DFT results

PET-MAD-S 1.6 (machine-learned potential) run on Sc3Si (Pm-3m, cubic) finished: unit-cell volume = 79.49 Å³, number of atoms in the cell = 4
PBE+U run on AgCoHfF7 (Cmcm, orthorhombic) finished: unit-cell volume = 560.4 Å³, number of atoms in the cell = 40
PBEsol0 run on CuInAl3GaO8 (R3m, rhombohedral) finished: unit-cell volume (hexagonal axes) = 415.5 Å³, number of atoms in the cell = 42
GGA-PBE run on CuGaSSe (Pmm2, orthorhombic) finished: unit-cell volume = 84.20 Å³, number of atoms in the cell = 4